When the selenium vacancy in rock salt CaSe is calculated with HSE06 (remark: further charges may be stable), the (2+/+) double donor level above the valence band is 1.33 eV, the (2+/+) double donor level below the conduction band is 1.63 eV, the (+/0) donor level above the valence band is 2.34 eV and the donor ionization energy (+/0) is 0.62 eV.
When MgTl2Se4 [R-3m] is calculated with rVV10, the wavenumber of the lowest-lying optical phonon at the Brillouin zone centre (negative if imaginary) is 19.41 cm^-1.